Y2PoS (R-3m)
functional: r²SCAN+rVV10
magnetic moment: 0.00 μB per formula unit